First-principles data

When Sn3S4 (space group R-3m) is calculated with r²SCAN+rVV10, the total spin moment per formula unit is 0.00 μB.
We ran r²SCAN on CoIrPt6 (space group I4/mmm) and found that its total moment μ_tot is 0.00 μB per formula unit.
We ran HSEsol on Sr2InMnO5F (space group Pmmm) (remark: not the ground state) and found that its total spin moment per formula unit is 3.08 μB.
When Co2Cu5 (space group Immm) is calculated with r²SCAN (remark: another spin order may be lower), the total moment μ_tot is 3.79 μB per formula unit.